Simulation summary

spinel Ga2O4Zn (space group Fd-3m) (at the r2SCAN geometry) was studied in G₀W₀@PBE, where its calculated least direct gap equals 4.88 eV. Within DFT-r2SCAN, Au6CuZn (space group P4/mmm) is found to have a states at the Fermi level per eV per atom of its element (Cu 3d) of 0.071, a states at the Fermi level per eV per atom of its element (Au 5d) of 0.098 and a states at the Fermi level per eV per atom of its element (Zn 3d) of 0.003. An Al dopant on a Sb site in Sb2Se3 (space group C2/m) (4i site, fractional coordinates 0.3, 0, 0.86, growth regime where this defect forms most readily) was studied in r2SCAN+rVV10 with HSE06 band edges (remark: further charges may be stable), where its formation energy with Fermi level at valence band top (charge 0) equals -0.01 eV. YZrIn6 (space group P4/mmm) was studied in DFT-r2SCAN (remark: metallic, and in good metals electrons carry most of the heat), where its bulk over shear modulus equals 2.80, its longitudinal sound speed equals 3.66 km/s, its transverse sound speed equals 1.80 km/s, its mean sound speed equals 2.02 km/s, its Debye temperature equals 210 K and its minimum lattice thermal conductivity equals 0.49 W/(m K). OP3S3Sc8 (space group R-3m) was studied in DFT-r2SCAN, where its field gradient Vzz (P) equals -0.68 ×10²¹ V/m², its field gradient's asymmetry (P) equals 0.38, its field gradient Vzz (O) equals 0.50 ×10²¹ V/m², its field gradient's asymmetry (O) equals 0.00, its quadrupole coupling size (O) equals 0.310 MHz and its highest NQR line (O) equals 0.093 MHz. Within r2SCAN+SOC, Cu3NaTe2 (space group R-3m) (remark: The undoped crystal's own electrons and holes change the coefficient by 10 μV/K or more up to 10¹⁸ per cm³ at 600 K and up to 10¹⁹ at 900 K, and the second set's often at heavier doping and lower temperature too. Those values, of which some even have their sign reversed, hang on the gap, and on giving electrons and holes the same relaxation time. r2SCAN usually makes a gap too narrow. HSE06 gives these bands a gap of 0.79 eV) is found to have a undoped Seebeck coefficient (300 K) of -342 μV/K, a undoped Seebeck coefficient (600 K) of -237 μV/K and a undoped Seebeck coefficient (900 K) of -204 μV/K. Within DFT-HSE06, an In-on-Ba antisite defect in BaIn2O4 (space group P2_1/m) (remark: further charges may be stable) is found to have a transition level above valence band (+1/-1) of 2.61 eV and a transition level below conduction band (+1/-1) of 1.09 eV. Within DFT (LDA), O4SnTi (space group I-4m2) ((001) in-plane biaxial strain of +1.5%) is found to have an energy relative to the unstrained cell of 4.231 meV/atom and a mean in-plane stress, positive in tension of 3.806 GPa. CaMn2O6 (space group C2/m) was studied in r2SCAN+U, where its field gradient Vzz (Ca) equals -3.34 ×10²¹ V/m², its field gradient's asymmetry (Ca) equals 0.05, its quadrupole coupling size (Ca) equals 3.29 MHz, its highest NQR line (Ca) equals 0.705 MHz, its field gradient Vzz (Mn) equals -2.59 ×10²¹ V/m² and its field gradient's asymmetry (Mn) equals 0.26. Within DFT-HSE06, a (010)-oriented surface of monoclinic CuNb2O6 (space group P2_1/c) (terminated by half a plane of Cu over O, O, Nb, O, O, Nb, O, O and Cu, from the bulk band edges) is found to have a surface electron affinity of 4.38 eV. Within DFT-r2SCAN, BaNi12P6 (space group R-3m) is found to have a unscreened plasma energy of free electrons of 2.20 eV, a least unscreened plasma energy over polarisations of 2.12 eV, a lowest plasmon of 22.04 eV, a sunlight absorbed by an opaque piece of 47 %, a daylight through a 10 nm film of 34 % and a width of hyperbolic range of 0.00 eV. Within r2SCAN+rVV10, Y/B-doped SiO2 glass (18 cation % Y and 5 cation % B) (remark: a learned potential made the glass) is found to have a density of 2.81 g/cm³. Within r2SCAN+rVV10, CaZrO3 (100) deposited on RuO2 (100) (remark: an idealized interface; this method failed its lab check) is found to have an inverse interface capacitance with frozen ions of 0.7 m²/F and an added equivalent oxide thickness with frozen ions of 0.2 Å. Within r2SCAN+rVV10 and r2SCAN, Sr2MgAsP (space group Cmc21) is found to have an electron Frohlich coupling of 0.964, an electron polaron binding of 29 meV, an electron polaron mass of 0.47 m_e, a hole Frohlich coupling of 1.22, a hole polaron binding of 37 meV and a hole polaron mass of 0.78 m_e. Au2Pd3Ti (space group Cmmm) was studied in DFT-r2SCAN, where its elastic constant (C11) equals 230 GPa, its elastic constant (C12) equals 137 GPa, its elastic constant (C13) equals 157 GPa, its elastic constant (C22) equals 238 GPa, its elastic constant (C23) equals 148 GPa and its elastic constant (C33) equals 243 GPa. 57R-CSi was studied in DFT-r2SCAN, where its largest longitudinal e equals 0.03 C/m², its largest longitudinal d equals 0.1 pC/N, its largest shear d equals 0.1 pC/N, its size of hydrostatic d equals 0.0 pC/N, its largest longitudinal g equals 0.8 mV m/N and its largest thickness coupling k2 equals 0.0 %.